We ran DFT-r2SCAN on Ca3Ge4 (P63/m) and found that its theoretical band gap is 0.5 eV. When ZrIr3Al2 (P4/mmm) is calculated with DFT-r2SCAN, the theoretical band gap is 0.0 eV. We ran DFT-r2SCAN on TaV2C3 (P4/nmm) (with the lattice vectors of TaNb2C3) and found that its theoretical band gap is 0.0 eV. When PuAm6O12 (R-3) is calculated with DFT-HSE06, the theoretical band gap is 0.0 eV. When ZrPtSi (Pnma) (+2% [001] uniaxial strain) is calculated with DFT-PBEsol, the theoretical band gap is 0.0 eV. We ran M06-HF on MgSnPSb (I212121) and found that its theoretical band gap is 4.8 eV. We ran MVS on Zr6GaP2 (P-62m) (biaxial ε∥ = +1.5%, (0001) plane) and found that its theoretical band gap is 0.0 eV. When In2Nb3Cl9 (C2/m) is calculated with DFT-HSE06, the theoretical band gap is 1.4 eV.